Calculated properties

* double perovskite Ba2GdSbO6: DFT-PBEsol (remark: other calculations of this phase find no net moment) total spin moment 7.0 μB/formula unit
* Ca2Ge3O8 [C2/m]: r2SCANh magnetic moment per formula unit 0.00 μB
* B4COCl6 [R3m]: HSE06+D3 magnetic moment 0.00 μB/formula unit
* CoInAs [Pmn21]: DFT-r2SCAN total magnetic moment 0.00 μB/formula unit
* CrWO4 [Cmmm]: r2SCANh magnetic moment per formula unit 0.00 μB
* Mg6TiO8 [Fm-3m]: DFT-HSE06 magnetic moment 0.00 μB per formula unit
* Co5Al [P4/mmm]: DFT-HSE06 magnetic moment per formula unit 8.61 μB
* Co2FeF6 [C2/m]: r2SCAN+U net moment 2.00 μB per formula unit
* Sr3NiO4F [I4/mcm]: DFT-r2SCAN total magnetic moment 0.00 μB/formula unit
* Gd2B3C2 [Cmmm]: DFT-PBEsol (remark: other calculations of this phase find no net moment) magnetic moment per formula unit 14.14 μB
* BaGe4O9 [P321]: DFT-r2SCAN net moment per formula unit 0.00 μB
* K4Bi3SbO12 [P-1]: DFT-r2SCAN magnetic moment 0.00 μB/formula unit
* Mn3Co4Al [I4/mmm]: DFT-r2SCAN magnetic moment 12.02 μB per formula unit
* Co4Ag3 [R-3m]: DFT-PBEsol (remark: another spin order may be lower) total magnetic moment per formula unit 6.66 μB
* BaZn2 [Imma]: DFT-r2SCAN total magnetic moment per formula unit 0.00 μB
* Ti2Cu2Sn [P4/mbm]: DFT-r2SCAN (remark: the magnetic order is undecided) total spin moment per formula unit 0.00 μB